Within DFT (r2SCAN), the (111) surface of rock-salt NbC (space group Fm-3m) (ending in half a plane of Nb over C) is found to have a surface relaxation Δz of the outer Nb atoms (relative to the slab center, outward positive) of -0.29 Å. Within DFT (r2SCAN), the (111) surface plane of C-type scandium oxide (terminated by 3 O over 3 O and 3 O) is found to have a surface relaxation Δz of the outer O atoms (relative to the slab center, outward positive) of -0.05 Å. Within DFT (r2SCAN), the (001) surface plane of infinite-layer SrCuO2 (terminated by half a plane of Sr over CuO2) is found to have a surface relaxation Δz of the outer Sr atoms (relative to the slab center, outward positive) of -0.34 Å. Within DFT (r2SCAN), the (101) surface plane of NbFeAs (space group Pnma) (terminated by NbAs over Nb) is found to have a surface relaxation Δz of the outer Nb atoms (relative to the slab center, outward positive) of -0.44 Å and a surface relaxation Δz of the outer As atoms (relative to the slab center, outward positive) of 0.17 Å. The (102) surface of ZnPt(CN)4 (space group P42/mcm) (ending in CN over CN and ZnPt) was studied in DFT (r2SCAN), where its surface relaxation Δz of the outer N atoms (relative to the slab center, outward positive) equals -0.85 Å and its surface relaxation Δz of the outer C atoms (relative to the slab center, outward positive) equals -1.18 Å. Within DFT (r2SCAN), the (101) surface plane of CaWO4 (calcium tungstate) (space group I4_1/a) (terminated by CaO over O) is found to have a surface relaxation Δz of the outer O atoms (relative to the slab center, outward positive) of 0.16 Å and a surface relaxation Δz of the outer Ca atoms (relative to the slab center, outward positive) of -0.30 Å. The (110) surface plane of rock-salt protactinium nitride (terminated by PaN over PaN) was studied in DFT (r2SCAN), where its surface relaxation Δz of the outer Pa atoms (relative to the slab center, outward positive) equals -0.06 Å and its surface relaxation Δz of the outer N atoms (relative to the slab center, outward positive) equals -0.24 Å. Within DFT (r2SCAN), the (101) surface of Rb3MnH5 (space group I4/mcm) (ending in half a plane of H over H and Rb) is found to have a surface relaxation Δz of the outer H atoms (relative to the slab center, outward positive) of -0.26 Å. Within r²SCAN+rVV10, the (100) surface plane of BaBi2 (space group P2_1/m) (terminated by Ba over Bi) is found to have a surface relaxation Δz of the outer Ba atoms (relative to the slab center, outward positive) of -0.32 Å. The (10-10) surface plane of CaAgBi (space group P6_3mc) (terminated by AgBi over 2 Ca) was studied in r²SCAN+rVV10, where its surface relaxation Δz of the outer Ag atoms (relative to the slab center, outward positive) equals -0.17 Å and its surface relaxation Δz of the outer Bi atoms (relative to the slab center, outward positive) equals 0.10 Å. The (210) surface of KSrPS4 (space group Pnma) (ending in K over S) was studied in r²SCAN+rVV10, where its surface relaxation Δz of the outer K atoms (relative to the slab center, outward positive) equals -0.24 Å. The (110) surface plane of Hf2Co3Si4 (space group Pbcn) (terminated by Hf over Si) was studied in DFT (r2SCAN), where its surface relaxation Δz of the outer Hf atoms (relative to the slab center, outward positive) equals -0.16 Å. Within r²SCAN+rVV10, the (101) surface plane of Ba2OTe (space group P4/nmm) (terminated by Te over Ba) is found to have a surface relaxation Δz of the outer Te atoms (relative to the slab center, outward positive) of -0.21 Å. The (10-10) surface plane of Mg2ZnO3 (space group P-3m1) (terminated by O (out of MgO) over Mg (out of MgO) and ZnO) was studied in DFT (r2SCAN), where its surface relaxation Δz of the outer O atoms (relative to the slab center, outward positive) equals -0.32 Å. The (110) surface plane of rock-salt rubidium fluoride (terminated by RbF over RbF) was studied in DFT (r2SCAN), where its surface relaxation Δz of the outer Rb atoms (relative to the slab center, outward positive) equals -0.06 Å and its surface relaxation Δz of the outer F atoms (relative to the slab center, outward positive) equals -0.15 Å. Within DFT (r2SCAN), the (10-1) surface plane of double perovskite Sr2SmSbO6 (terminated by O over O and O) is found to have a surface relaxation Δz of the outer O atoms (relative to the slab center, outward positive) of -0.37 Å. The (111) surface plane of BaCaCrF7 (space group P2/c) (terminated by F (out of 3 F) over 4 F, 2 F (out of 3 F) and CrF) was studied in r²SCAN+U, where its surface relaxation Δz of the outer F atoms (relative to the slab center, outward positive) equals -0.12 Å. The (2-1-16) surface plane of InIrSe3 (space group R-3) (terminated by Se over Se and In2Ir2Se2) was studied in r²SCAN+rVV10, where its surface relaxation Δz of the outer Se atoms (relative to the slab center, outward positive) equals 0.01 Å. The (100) surface plane of β-cristobalite silica (space group Fd-3m) (terminated by half a plane of O over Si) was studied in DFT (r2SCAN), where its surface relaxation Δz of the outer O atoms (relative to the slab center, outward positive) equals -2.54 Å. The (001) surface plane of SrAg2MnV2O8 (space group C2/c) (terminated by half a plane of SrO2 over V, O, AgO, O, Mn, O, AgO, O, V, SrO2 and V) was studied in r²SCAN+U, where its surface relaxation Δz of the outer O atoms (relative to the slab center, outward positive) equals 0.03 Å and its surface relaxation Δz of the outer Sr atoms (relative to the slab center, outward positive) equals -0.32 Å. The (101) surface plane of harmunite (calcium ferrite) (terminated by O (out of FeO) over O, Fe (out of FeO) and Ca) was studied in r²SCAN+U, where its surface relaxation Δz of the outer O atoms (relative to the slab center, outward positive) equals -0.23 Å. Within r²SCAN+U, the (110) surface of SrMnO3 (space group Pm-3m) (ending in half a plane of O over SrMnO) is found to have a surface relaxation Δz of the outer O atoms (relative to the slab center, outward positive) of -0.24 Å. Within DFT (r2SCAN), the (101) surface of K2HgO2 (space group I4/mmm) (ending in K over O) is found to have a surface relaxation Δz of the outer K atoms (relative to the slab center, outward positive) of -0.13 Å. The (001) surface of NdRh2Si2 (space group I4/mmm) (ending in half a plane of Nd over Si) was studied in DFT (r2SCAN), where its surface relaxation Δz of the outer Nd atoms (relative to the slab center, outward positive) equals -0.28 Å. The (210) surface plane of NiPS (space group P2_13) (terminated by S (out of PS) over Ni, P (out of PS) and PS) was studied in DFT (r2SCAN), where its surface relaxation Δz of the outer S atoms (relative to the slab center, outward positive) equals -0.05 Å. Within r²SCAN+U, the (0001) surface of BaSrFe4O8 (space group P-31m) (ending in half a plane of Sr over 3 O) is found to have a surface relaxation Δz of the outer Sr atoms (relative to the slab center, outward positive) of -0.31 Å. The (010) surface plane of HgCdTe2 (space group Cm) (terminated by HgCdTe2 over HgCdTe2) was studied in r²SCAN+rVV10, where its surface relaxation Δz of the outer Hg atoms (relative to the slab center, outward positive) equals -0.62 Å, its surface relaxation Δz of the outer Cd atoms (relative to the slab center, outward positive) equals -0.61 Å and its surface relaxation Δz of the outer Te atoms (relative to the slab center, outward positive) equals 0.24 Å. Within DFT (r2SCAN), the (100) surface of Cr3Al (space group Pm-3n) (ending in half a plane of Cr over Cr2Al) is found to have a surface relaxation Δz of the outer Cr atoms (relative to the slab center, outward positive) of -0.04 Å. Within DFT (r2SCAN), the (001) surface of LaRhO3 (space group Pnma) (ending in 2 O over O) is found to have a surface relaxation Δz of the outer O atoms (relative to the slab center, outward positive) of -0.17 Å. The (110) surface plane of Cr5Ge3 (space group I4/mcm) (terminated by half a plane of Ge over Cr2Ge) was studied in DFT (r2SCAN), where its surface relaxation Δz of the outer Ge atoms (relative to the slab center, outward positive) equals 0.09 Å. Within DFT (r2SCAN), the (101) surface plane of Pd8Al21 (space group I4_1/a) (terminated by Al over PdAl2) is found to have a surface relaxation Δz of the outer Al atoms (relative to the slab center, outward positive) of -0.40 Å. Within DFT (r2SCAN), the (001) surface of Sr2SiO4 (space group Fddd) (ending in 2 O over Sr2Si) is found to have a surface relaxation Δz of the outer O atoms (relative to the slab center, outward positive) of -0.11 Å.